DFT results

Crystal; Symmetry; Case; Functional; Remark; Result
cubic Ni3MnS4; P-43m; -; r2SCAN; -; "convex hull distance ΔE_hull 115 meV atom⁻¹; cohesive energy Ec 4.15 eV per atom; N(EF) 0.43 per eV per atom; unenhanced Sommerfeld coefficient γ 8.16 mJ/(mol K²); theoretical density 4.41 g/cc"
monoclinic Zn3W2O9; P21/m; -; a learned potential, harmonic, on a structure that the potential relaxed and DFT didn't; -; "edge ratio ν_high/ν_low of the lowest-lying vibrational band gap predicted by an ML potential (1 for a gapless spectrum) 1.18; EZP (ML potential) 66.8 meV atom⁻¹; MLIP vibrational entropy S_vib at 298 K 336 J/(mol K)"
monoclinic Y2BiO5; P21/c; -; r2SCAN; -; "convex hull distance ΔE_hull 101 meV atom⁻¹; cohesive energy Ec 5.86 eV per atom; N(EF) 0.06 per eV per atom; unenhanced Sommerfeld coefficient γ 1.20 mJ/(mol K²); theoretical density 7.07 g/cc; formation energy per atom including spin-orbit coupling -2.716 eV per atom"
tetragonal HfZrRh; P4/nmm; -; r2SCAN; -; "convex hull distance ΔE_hull 17 meV atom⁻¹; cohesive energy Ec 6.45 eV per atom; N(EF) 0.69 per eV per atom; unenhanced Sommerfeld coefficient γ 4.89 mJ/(mol K²); theoretical density 10.91 g/cc; formation energy per atom including spin-orbit coupling -0.618 eV per atom"
orthorhombic Ba2CuO3; Immm; -1.5% biaxial strain in the (001) plane; PBEsol+DMFT; -; Sommerfeld constant 2.052 mJ/(mol K²)
trigonal ScZr3MoTc7; P3m1; -; a learned potential, harmonic, at constant volume, without any electrons' part, on a structure that the potential relaxed and DFT didn't; -; constant-volume heat capacity CV at 298 K (MLIP, harmonic approximation) 282 J/(mol K)
tetragonal Ba8Ag; I4/mmm; -; r2SCAN; -; "convex hull distance ΔE_hull 67 meV atom⁻¹; cohesive energy Ec 2.12 eV per atom; N(EF) 0.75 per eV per atom; unenhanced Sommerfeld coefficient γ 15.84 mJ/(mol K²); theoretical density 3.91 g/cc"
amorphous Co55Fe21Zr14B10; -; -; r2SCAN; a learned potential made the glass; "phonon entropy at 300 K 3.45 k_B per atom; vibrational zero-point energy 40.6 meV atom⁻¹"